[HSE06+D3] Ca5SnS6 in P-3m1: cell volume = 268.7 Å³, number of atoms in the cell = 12
[DFT-r2SCAN] Mg2CuHg3O6 in C2/m: cell volume (Z = 2) = 319.2 Å³, volume per atom = 13.30 Å³
[DFT-PBEsol] AuAgCuZn in F-43m: cell volume (Z = 4) = 233.5 Å³, volume per atom = 14.59 Å³
[DFT-r2SCAN] In3Ga2As2Bi3 in R3m: cell volume (hexagonal axes) = 954.5 Å³, number of formula units Z = 3
[EAM (force field)] Cu2Al3 in R-3m: cell volume (hexagonal axes) = 201.7 Å³, number of formula units Z = 3
[DFT-r2SCAN] MgNd in P4/mmm: cell volume (2 atoms) = 61.60 Å³
[r²SCAN+rVV10] Ba2CaGa2As4 in C2/m: cell volume = 479.9 Å³, number of atoms in the cell = 18
[PBE+U] Ca3CoO4F in I4/mcm: cell volume = 459.0 Å³, number of formula units Z = 4
[r²SCAN+rVV10] Ta16InSe7 in P4mm: cell volume = 446.4 Å³, number of formula units Z = 1
[PET-OMat-S (machine-learned potential)] LaPtAuAl5 in Imm2: cell volume = 307.2 Å³, number of formula units Z = 2
[DFT-PBEsol] Sc3AlInN5 in Cm: cell volume (20 atoms) = 218.0 Å³, volume per atom = 10.90 Å³
[DFT-r2SCAN] CoNi2Si6 in Immm: cell volume (18 atoms) = 228.7 Å³
[MACE-MPA-0 (machine-learned potential)] Pt6FeIr in P-3m1: cell volume = 243.2 Å³, number of formula units Z = 2
[vdW-DF3-opt1] Au3Ni in P63/mmc: cell volume (Z = 2) = 125.2 Å³
[BEEF-vdW] BaSeI in C2/m: cell volume = 496.8 Å³, number of atoms in the cell = 12
[PET-OMat-S (machine-learned potential)] MgNi4Ga3 in R-3m: cell volume (hexagonal axes, 24 atoms) = 304.2 Å³
[SevenNet-l3i5 (machine-learned potential)] Li2BaCrO4 in I-42m: cell volume = 214.8 Å³, number of formula units Z = 2
[r²SCAN+rVV10] PbHgPuBr6 in P312: cell volume (Z = 1) = 317.1 Å³, volume per atom = 35.23 Å³
[MS0] NaGaSiO4 in I-4: cell volume (Z = 2) = 187.9 Å³, volume per atom = 13.42 Å³
[DFT-r2SCAN] PaNiAsN in P4/nmm: cell volume (Z = 2) = 121.4 Å³, volume per atom = 15.18 Å³
[SOGGA11] Sn2SiGe2 in Imm2: cell volume = 533.7 Å³, number of formula units Z = 4
[DFT-r2SCAN] Cu7Zn4S8 in R3m: cell volume (hexagonal axes) = 963.3 Å³, number of atoms in the cell = 57
[r²SCAN+rVV10] As4S4 in C2/c: cell volume = 799.7 Å³, number of formula units Z = 4
[r²SCAN+rVV10] 2H-NbSe2: cell volume (6 atoms) = 134.0 Å³, volume per atom = 22.33 Å³
[PET-OMat-S (machine-learned potential)] Fe4MnCoPt4Ni2 in P4mm: cell volume = 158.3 Å³, number of formula units Z = 1
[DFT-r2SCAN] NiAu2AgIn in P3m1: cell volume = 91.54 Å³, number of atoms in the cell = 5
[DFT-r2SCAN] TlPrS2 in R-3m: cell volume (hexagonal axes) = 344.0 Å³, number of formula units Z = 3, volume per atom = 28.67 Å³
[DFT-PBEsol] Sc3ZnO in Pm-3m: cell volume = 80.15 Å³, number of atoms in the cell = 5
[DFT-PBE] ZrHfSe4 in Pmmn: cell volume = 292.6 Å³, number of formula units Z = 2
[DFT-r2SCAN] KSr2PCl2 in P63/mmc: cell volume (12 atoms) = 368.3 Å³
[revM06] AgZnPO4 in I-4: cell volume (Z = 2) = 199.8 Å³
[DFT-r2SCAN] RbHo2Cu3S5 in Cmcm: cell volume (Z = 4) = 893.2 Å³